monoclinic Pt2Y6Se3S (No. 12) / DFT (r2SCAN) / elastic constant (C46): 10.7 GPa
orthorhombic In2Te2S (No. 44) / r2SCAN+rVV10 / shear modulus: 14 GPa / Young's modulus: 36 GPa
half-Heusler SnAuSc (No. 216) / DFT (r2SCAN) / magnetic moment: 0.00 μB per atom
Be5Se4S (P-4m2), temperature: 300 / Boltzmann equation in r2SCAN+rVV10 / mean lattice thermal conductivity in r2SCAN with dispersion forces at 300 K: 63.0 W/(m K) / mean width of the phonons, as a share of their frequency, at 300 K by the Boltzmann equation in r2SCAN: 0.21 %
orthorhombic IrCuBa2Ge6 (No. 38) / DFT (PBEsol) / density of states within about 0.2 eV of the Fermi level: 0.400 states/eV per atom / shear modulus (Hill average): 42.71 GPa / Young's modulus (Hill average): 108.2 GPa / Poisson's ratio (Hill average): 0.267 / longitudinal speed of sound in a polycrystal: 4.163 km/s / transverse speed of sound in a polycrystal: 2.348 km/s
cubic AlWTaTi (No. 216) / DFT (LDA) / volume: 15.7 Å³ per atom
Sc3Mg (P63/mmc) / DFT (r2SCAN) / nearest neighbours (Sc–Sc): 3.23 Å / nearest neighbours (Sc–Mg): 3.24 Å
IrPt3Si4 (Pm) / DFT (r2SCAN) / states at the Fermi level per eV per atom of its element (Ir 5d): 0.27 / states at the Fermi level per eV per atom of its element (Pt 5d): 0.19 / states at the Fermi level per eV per atom of its element (Si 3p): 0.14